Simulation summary

compound	symmetry	theory	remark	result
CuAlGaTe₄	#16	r²SCAN	-	crystallographic density Dx 5.359 g/cm3; average nearest-neighbor distance 2.598 angstrom; unit-cell parameter a 5.735 angstrom; b 5.764 angstrom; length of lattice vector c 6.287 angstrom; average distance from the Al site to its 4 nearest neighbors 2.625 angstrom
NiCoMoS₄	#156	r2SCAN+rVV10	-	crystallographic density Dx 5.17 g/cm3; formation energy with respect to competing phases 78 meV per atom; cohesive energy (E_coh) 4.67 eV/atom; DOS at EF 0.33 per eV per atom
Zn₃TeO₆	#33	r²SCAN	-	crystallographic density Dx 6.23 g/cm3; cohesive energy (E_coh) 3.83 eV/atom
YPtCu	#63	r²SCAN	-	crystallographic density Dx 10.34 g/cm3; formation energy with respect to competing phases 40 meV per atom; cohesive energy (E_coh) 5.42 eV/atom; DOS at EF 0.45 per eV per atom
Nb₄VZn	#38	r²SCAN	-	crystallographic density Dx 8.148 g/cm3; average nearest-neighbor distance 2.743 angstrom; unit-cell parameter a 3.366 angstrom; b 4.439 angstrom; length of lattice vector c 13.31 angstrom; mean bond length at the V site for 8-fold coordination 2.758 angstrom
Mg2Gd3In	Cmmm	PBEsol	-	crystallographic density Dx 6.593 g/cm3; average nearest-neighbor distance 3.240 angstrom; unit-cell parameter a 5.292 angstrom; b 15.91 angstrom; length of lattice vector c 3.800 angstrom; average Gd-site bond length (first coordination sphere) 3.357 angstrom
V7Ga2O6	C2/m	r²SCAN	doubtful: a missing or small moment may come from starting with too little spin, or none	crystallographic density Dx 6.223 g/cm3; average nearest-neighbor distance 2.006 angstrom; unit-cell parameter a 17.05 angstrom; b 2.679 angstrom; length of lattice vector c 7.154 angstrom; conventional unit cell angle β 104.8 °
CaAgFeF6	P42nm	r2SCAN+U	-	crystallographic density Dx 3.99 g/cm3
Y₇Ru₂Se₂	#44	r²SCAN	-	crystallographic density Dx 5.93 g/cm3
ordered Rb₀.₂₅Li₀.₇₅InH	#6	PBEsol	-	crystallographic density Dx 3.411 g/cm3; average nearest-neighbor distance 2.017 angstrom; unit-cell parameter a 7.303 angstrom; b 4.863 angstrom; length of lattice vector c 7.957 angstrom; conventional unit cell angle β 101.1 °
a-Hf–Al–La–O (17.5 at.% Hf, 14.6 at.% Al, 4.4 at.% La and 63.5 at.% O)	-	r2SCAN+rVV10	a learned potential made the glass	dens. 6.893 g/cm3; E-modulus 136.550 GPa; mean cation coordination number 5.676; average bond length d_avg 2.068 angstrom; formation energy per atom (E_form) -3.552 eV/atom
Ca₅CdO₆	#12	r²SCAN	-	crystallographic density Dx 4.15 g/cm3; formation energy with respect to competing phases 0 meV per atom; cohesive energy (E_coh) 5.28 eV/atom
Cs₃Ca₇Cl₂F₁₅	#65	r²SCAN	-	crystallographic density Dx 3.59 g/cm3; formation energy with respect to competing phases 49 meV per atom; cohesive energy (E_coh) 5.01 eV/atom
La₂NiMnO₆	#5	r2SCAN+U	-	crystallographic density Dx 6.75 g/cm3; formation energy with respect to competing phases 59 meV per atom
Cr2Ge3O9	C2/c	r²SCAN	-	crystallographic density Dx 5.82 g/cm3; formation energy with respect to competing phases 49 meV per atom; cohesive energy (E_coh) 5.15 eV/atom
SrCuGa	#198	r²SCAN	-	crystallographic density Dx 5.19 g/cm3; cohesive energy (E_coh) 3.18 eV/atom; DOS at EF 0.245 per eV per atom
Ba₂LaN₂	#166	r²SCAN	-	crystallographic density Dx 5.29 g/cm3; formation energy with respect to competing phases 23 meV per atom; cohesive energy (E_coh) 4.46 eV/atom; DOS at EF 0.43 per eV per atom
Fe₃GeSi₂	#191	r²SCAN	-	crystallographic density Dx 6.07 g/cm3; cohesive energy (E_coh) 4.64 eV/atom; DOS at EF 0.618 per eV per atom
Pd2CoSn	F-43m	r²SCAN	-	crystallographic density Dx 10.45 g/cm3; average nearest-neighbor distance 2.721 angstrom; unit-cell parameter a 6.284 angstrom; average distance from the Pd site to its 8 nearest neighbors 2.721 angstrom
Ti2Ir3Ru3	P-3m1	r²SCAN	-	crystallographic density Dx 14.23 g/cm3; average nearest-neighbor distance 2.618 angstrom; unit-cell parameter a 5.468 angstrom; length of lattice vector c 8.795 angstrom; average distance from the Ti site to its 12 nearest neighbors 2.723 angstrom
a-Si–Ge–O (23.3 at.% Si, 10 at.% Ge and 66.7 at.% O)	-	r2SCAN+rVV10	a learned potential made the glass; the cells have voids	mass density ρm 2.72 g/cm3
Al(N₃)₃	#221	r²SCAN	-	crystallographic density Dx 1.06 g/cm3; formation energy with respect to competing phases 602 meV per atom; cohesive energy (E_coh) 4.41 eV/atom
La₂PdSi	#38	r²SCAN	-	crystallographic density Dx 6.505 g/cm3; average nearest-neighbor distance 2.924 angstrom; unit-cell parameter a 4.376 angstrom; b 4.258 angstrom; length of lattice vector c 11.30 angstrom; average distance from the Pd site to its 2 nearest neighbors 2.703 angstrom
amorphous Al56Si44 oxynitride with 44% N	-	r2SCAN+rVV10	a learned potential made the glass	dens. 3.007 g/cm3; E-modulus 181.033 GPa; mean cation coordination number 4.233; average bond length d_avg 1.786 angstrom; formation energy per atom (E_form) -2.210 eV/atom
a-Si–Mg–O–N (37.2 at.% Si, 5.6 at.% Mg, 11.4 at.% O and 45.7 at.% N)	-	r2SCAN+rVV10	a learned potential made the glass	dens. 2.918 g/cm3; E-modulus 209.875 GPa; mean cation coordination number 4.105; average bond length d_avg 1.792 angstrom; formation energy per atom (E_form) -1.424 eV/atom
MgAu₄As₂	#136	PBEsol	-	crystallographic density Dx 11.77 g/cm3; average nearest-neighbor distance 2.543 angstrom; unit-cell parameter a 7.890 angstrom; length of lattice vector c 4.363 angstrom; average distance from the As site to its 7 nearest neighbors 2.639 angstrom
RuV2O6	P21/c	r2SCAN+U+rVV10	-	crystallographic density Dx 5.47 g/cm3; formation energy with respect to competing phases 11 meV per atom
a-GaGeSe (atomic ratio Ga:Ge:Se = 10:15:75)	-	r2SCAN+rVV10	a learned potential made the glass	mass density ρm 4.28 g/cm3
a-GeAsTeS (atomic ratio Ge:As:Te:S = 28:27:26:19)	-	r2SCAN+rVV10	a learned potential made the glass	mass density ρm 4.62 g/cm3
a-SbTeSe (atomic ratio Sb:Te:Se = 24:46:30)	-	r2SCAN+rVV10	a learned potential made the glass	dens. 5.530 g/cm3; E-modulus 19.606 GPa; average coordination number Z 2.467; average bond length d_avg 2.755 angstrom; formation energy per atom (E_form) -0.029 eV/atom
Mn₃(AsO₄)₂	#212	r2SCAN+U	-	crystallographic density Dx 4.77 g/cm3; formation energy with respect to competing phases 18 meV per atom
Ca₄AuSb₃	#194	r²SCAN	-	crystallographic density Dx 4.80 g/cm3; formation energy with respect to competing phases 135 meV per atom; cohesive energy (E_coh) 3.41 eV/atom; DOS at EF 0.26 per eV per atom